DFT results

formula & space group & theory & remark & result \\
\hline
TaNbWMo & I4/mmm & r²SCAN & - & volume of the unit cell (16 atoms) 267.5 Å³ \\
Au$_3$Ag$_2$K & P6/mmm & r²SCAN & - & conventional cell volume 128.1 Å³; number of atoms in the cell 6 \\
CuOBr & Pna2$_1$ & DFT-LDA & doubtful: it relaxed to a cell whose proportions differ from the given one's by over 8% & cell volume 834.1 Å³; number of atoms in the cell 48 \\
SnSi$_2$CGe$_2$ & P3m1 & GGA-PBEsol & - & cell volume V (12 atoms) 233.9 Å³ \\
InCu$_2$Gd & Fm-3m & PET-OMat-S (machine-learned potential) & - & cell volume 296.6 Å³; number of formula units Z 4; volume per atom 18.53 Å³ \\
Al$_2$PtNb & Cmmm & GGA-PBEsol & - & volume of the unit cell 122.7 Å³; number of formula units Z 2 \\
CuAg & P3m1 & DFT-LDA & - & cell volume (4 atoms) 54.51 Å³; volume per atom 13.63 Å³ \\
AlInN$_2$ & Cm & GGA-PBEsol & - & unit cell volume 204.3 Å³; number of formula units Z 4; volume per atom 12.77 Å³ \\
PbB$_2$F$_8$ & P-3m1 & rev-vdW-DF2 & - & cell volume 145.2 Å³; number of atoms in the cell 11 \\
spinel magnesium chromite & - & rigid-ion Morse (force field) & not the ground state & conventional cell volume 591.0 Å³; number of atoms in the cell 56 \\
Zn$_2$La$_3$ & I4/mmm & GGA-PBEsol & - & volume of the unit cell 267.6 Å³; number of atoms in the cell 10 \\
Sn$_3$NaK$_3$Se$_8$ & P4/nbm & GGA-PBEsol & - & unit-cell volume 895.8 Å³; number of formula units Z 2 \\
SbSeCl & P3m1 & PET-MAD-S 1.6+D3(BJ) (machine-learned potential) & - & cell volume V (3 atoms) 82.76 Å³ \\
In$_3$CuLa$_{12}$ & P4/mmm & r²SCAN & - & unit-cell volume 510.6 Å³; number of formula units Z 1 \\
NiFeMn & P3m1 & MEAM (force field) & - & unit cell volume (Z = 1) 35.24 Å³ \\
SnBi & Fm-3m & GGA-PBEsol & - & cell volume V (8 atoms) 244.2 Å³ \\
CrCl$_3$ (chromic chloride) & Pm-3m & LAK & not the ground state & cell volume (Z = 1) 106.4 Å³ \\
YMn2Ge2C & P4/mmm & GGA-PBE & - & unit cell volume (6 atoms) 83.72 Å³ \\
Zn$_2$Mn$_3$Cr$_3$C$_2$ & P-4m2 & r²SCAN+rVV10 & doubtful & conventional cell volume 123.0 Å³; number of formula units Z 1; volume per atom 12.30 Å³ \\
Na$_2$BaGeSSe$_3$ & Cm & HSE & - & volume of the unit cell 439.6 Å³; number of formula units Z 2; volume per atom 27.47 Å³ \\
Ga$_6$InN$_3$As$_4$ & R3m & GGA-PBEsol & - & cell volume V (hexagonal axes, 42 atoms) 763.7 Å³ \\
Nd10OSe14 & I41/acd & BLYP & - & volume of the unit cell (200 atoms) 5508 Å³ \\
vacancy-ordered double perovskite caesium hexachloroplumbate(IV) & - & PET-MAD-S 1.6 (machine-learned potential) & - & unit-cell volume 1172 Å³; number of atoms in the cell 36 \\
SnCuLaS$_3$ & P2$_1$/m & HSE & doubtful: this method may have relaxed the cell to another structure than the given one & cell volume V 297.8 Å³; number of formula units Z 2 \\
H$_2$HfTeO$_6$ & R-3 & MACE-MPA-0 (machine-learned potential) & - & conventional cell volume (hexagonal axes) 282.7 Å³; number of formula units Z 3 \\
HfPt7 & I4/mmm & MACE-MPA-0 (machine-learned potential) & - & volume of the conventional unit cell 256.1 Å³; number of atoms in the cell 16 \\
Mg2GeO4 & P-3m1 & r²SCAN & - & unit-cell volume 153.7 Å³; number of atoms in the cell 14 \\
AsP$_7$ & R3 & HSE & - & unit cell volume (hexagonal axes, 24 atoms) 474.5 Å³ \\
In2NAs & P3m1 & GGA-PBEsol & - & cell volume (Z = 1) 85.05 Å³ \\
Sn$_2$Mn$_2$O$_5$ & Cmcm & r²SCAN+U+rVV10 & - & unit cell volume (Z = 8) 974.2 Å³ \\
Na3Sr7Pt2 & Cmmm & r²SCAN & - & volume of the conventional unit cell (24 atoms) 1065 Å³ \\
In$_2$TeSe & R3m & r²SCAN+D3(BJ) & - & unit cell volume (hexagonal axes) 391.5 Å³; number of atoms in the cell 12; volume per atom 32.62 Å³ \\